DFT results

With DFT-HSE06, we obtain for potassium perchromate (space group I4̄2m, #121) a calculated band gap of 3.9 eV. With r2SCAN+rVV10, we obtain for AuInS₂ (space group I4̄2m, #121) a nearest neighbours (Au–S) of 2.31 Å and a nearest neighbours (In–S) of 2.53 Å. With r2SCAN+U, we obtain for the (102̄) surface of RaMgCrF₇ (space group P2₁/c, #14) (without spin polarization) a surface ionization energy of 6.7 eV. With SevenNet-l3i5 (machine-learned potential), we obtain for YC (space group P-6m2) an energy relative to the Cmcm structure of 335.6 meV/atom. With DFT-r2SCAN, we obtain for the (0001) surface of nitratine (NaNO3) (space group R-3c) (ending in half a plane of Na over NO3) an outer atoms move out from slab middle (Na) of -0.14 Å. With DFT-HSE06, we obtain for CaMg2As2O8 (space group R-3) a density of 3.982 g/cm³, a mean distance to the nearest neighbour of 1.833 Å, a lattice constant a of 4.975 Å, a lattice constant c of 21.39 Å and a mean distance from the Ca site to its 12 nearest neighbours of 2.874 Å. Calculations on sodium magnesium phosphate (space group I4̄, #82) (P = 20 GPa) with DFT-PBEsol yield a lowest optical phonon at the zone centre (negative if imaginary) of 136.2 cm⁻¹. Calculations on HgCd₄SeTe₄ (space group R3m, #160) (-0.75% (0001) biaxial strain) with Stillinger-Weber (force field) yield an energy relative to the unstrained cell of 0.944 meV/atom and a mean in-plane stress, positive in tension of -0.631 GPa. With DFT-r2SCAN, we obtain for As_N–Si_Ga in wurtzite gallium(III) nitride a binding energy (positive if they attract) (As_N(0) + Si_Ga(+1) → As_N–Si_Ga(+1)) of -0.08 eV. With DFT-r2SCAN, we obtain for La₄Ni₃Pb₄ (space group R3, #146) an elastic constant (C11) of 82.9 GPa, an elastic constant (C12) of 40.0 GPa, an elastic constant (C13) of 36.7 GPa, an elastic constant (C33) of 84.4 GPa, an elastic constant (C44) of 13.7 GPa and an elastic constant (C14) of -1.8 GPa. Calculations on YMgPtAu (space group F4̄3m, #216) with DFT-r2SCAN yield a wavelength (dip in reflectance) of 410 nm and a reflectance (dip in reflectance) of 31 %. With HISS, we obtain for Mn₆NiBi₂ (space group P6̄2m, #189) a volume of 21 Å³/atom. Calculations on the (100) surface of Ni₂MnIn (space group Fm3̄m, #225) (MnIn-terminated, with 2 Ni beneath) with DFT-r2SCAN yield a work function of 4.2 eV. Calculations on LaAgCdP2 (space group P3m1) with DFT-r2SCAN yield a shear modulus of 38 GPa and a Young's modulus of 98 GPa. With DFT-r2SCAN, we obtain for C14 HoOs₂ a states at Fermi level with spin-orbit coupling of 0.96 per eV per atom. Calculations on Ce₂SbS₅Br (space group P2₁/c, #14) with r2SCAN shifted to the HSE06 gap yield a refractive index at long wavelengths of 2.42, an electronic permittivity of 5.85, a refractive index at 589 nm of 2.52, a birefringence at long wavelengths of 0.155, a birefringence at 589 nm of 0.180 and an onset of direct absorption at 1 per μm of 2.76 eV.